Computed values

compound & space group & method & result \\
\hline
Ge$_3$Se$_5$O & P1, triclinic & GGA-PBEsol & volume of the conventional unit cell 219.3 Å³; number of formula units Z 1; volume per atom 24.37 Å³ \\
La$_2$BiAsO$_4$Te$_2$ & Amm2, orthorhombic & SevenNet-l3i5 (machine-learned potential) & volume of the conventional unit cell (20 atoms) 416.4 Å³ \\